We ran r²SCAN+rVV10 shifted to the HSE06 gap on Rb2Tl2Se2S in C2/m, no. 12 and found that its efficiency of an ideal solar cell 0.5 μm thick by direct absorption is 12.2 %.